Computed values

VO [P4/nmm] (+2.25% shear strain between [100] and [001]) was studied in PBEsol+DMFT, where its γ_el equals 5.612 mJ/(mol K²).